* Ca4Pd3H9 (space group Immm, No. 71): r2SCAN+rVV10 current spin polarization P (majority minus minority) 0.0 %, square root of the Fermi-surface average of v_F² 6.94 10⁵ m/s, minimum plasma energy ħω_p over all directions 2.78 eV, resistivity–mean free path product 20.6 10⁻¹⁶ Ω m², best-axis resistivity scaling figure of merit ρ0 × λ 15.8 10⁻¹⁶ Ω m², ρ0λ along the worst transport axis 43.3 10⁻¹⁶ Ω m²
* CuTh2Te6 (space group P21/m): r2SCAN+rVV10 current spin polarization P (majority minus minority) 0.0 %, square root of the Fermi-surface average of v_F² 11.75 10⁵ m/s, minimum plasma energy ħω_p over all directions 0.29 eV, resistivity–mean free path product 43.6 10⁻¹⁶ Ω m², best-axis resistivity scaling figure of merit ρ0 × λ 14.6 10⁻¹⁶ Ω m², ωp,max 6.30 eV
* Nb2Pt (space group Cmmm): r²SCAN current spin polarization P (majority minus minority) 0.0 %, minimum plasma energy ħω_p over all directions 2.03 eV, largest principal plasma frequency 4.36 eV, resistivity–mean free path product 15.9 10⁻¹⁶ Ω m², best-axis resistivity scaling figure of merit ρ0 × λ 10.0 10⁻¹⁶ Ω m², ρ0λ along the worst transport axis 33.7 10⁻¹⁶ Ω m²
* LuNiIrB (space group P3212, No. 153): r²SCAN current spin polarization P (majority minus minority) 0.0 %, minimum plasma energy ħω_p over all directions 1.64 eV, largest principal plasma frequency 2.60 eV, resistivity–mean free path product 31.4 10⁻¹⁶ Ω m², best-axis resistivity scaling figure of merit ρ0 × λ 18.4 10⁻¹⁶ Ω m², ρ0λ along the worst transport axis 48.5 10⁻¹⁶ Ω m²
* NiTe (space group R-3m): r2SCAN+rVV10 current spin polarization P (majority minus minority) 0.0 %, square root of the Fermi-surface average of v_F² 5.29 10⁵ m/s, minimum plasma energy ħω_p over all directions 3.96 eV, resistivity–mean free path product 11.2 10⁻¹⁶ Ω m², best-axis resistivity scaling figure of merit ρ0 × λ 10.0 10⁻¹⁶ Ω m², ρ0λ along the worst transport axis 15.0 10⁻¹⁶ Ω m²
* Lu3Ni2Ir4B3 (space group C2, No. 5): r²SCAN current spin polarization P (majority minus minority) 0.0 %, minimum plasma energy ħω_p over all directions 1.79 eV, largest principal plasma frequency 2.70 eV, resistivity–mean free path product 28.1 10⁻¹⁶ Ω m², best-axis resistivity scaling figure of merit ρ0 × λ 19.1 10⁻¹⁶ Ω m², ρ0λ along the worst transport axis 39.3 10⁻¹⁶ Ω m²
* KBaBi2O6 (space group Fm-3m, No. 225): r²SCAN current spin polarization P (majority minus minority) 0.0 %, minimum plasma energy ħω_p over all directions 3.93 eV, largest principal plasma frequency 3.93 eV, resistivity–mean free path product 36.8 10⁻¹⁶ Ω m², best-axis resistivity scaling figure of merit ρ0 × λ 36.8 10⁻¹⁶ Ω m², ρ0λ along the worst transport axis 36.8 10⁻¹⁶ Ω m²
* CaY3ScSi3 (space group P-31m): GGA-PBEsol current spin polarization P (majority minus minority) 0.0 %
* LuCCl (space group C2/m, No. 12): r2SCAN+rVV10 current spin polarization P (majority minus minority) 0.0 %, square root of the Fermi-surface average of v_F² 7.61 10⁵ m/s, minimum plasma energy ħω_p over all directions 0.43 eV, resistivity–mean free path product 23.5 10⁻¹⁶ Ω m², best-axis resistivity scaling figure of merit ρ0 × λ 12.4 10⁻¹⁶ Ω m², largest principal plasma frequency 5.76 eV
* KRhBi (space group P4/nmm): r²SCAN current spin polarization P (majority minus minority) 0.0 %, minimum plasma energy ħω_p over all directions 1.32 eV, largest principal plasma frequency 2.94 eV, resistivity–mean free path product 29.5 10⁻¹⁶ Ω m², best-axis resistivity scaling figure of merit ρ0 × λ 22.1 10⁻¹⁶ Ω m², ρ0λ along the worst transport axis 89.8 10⁻¹⁶ Ω m²
* SrInN (space group P4/nmm, No. 129): GGA-PBEsol current spin polarization P (majority minus minority) 0.0 %, plasma frequency spread Δωp (max − min) 2.56 eV